DFT results

formula, space group, theory, coefficient of the T-linear term in the electronic heat capacity [mJ/(mol K²)]
W3Ru2CN4, No. 156, PBEsol+DMFT, 24.79
TiWO4, No. 109, PBEsol+DMFT, 8.574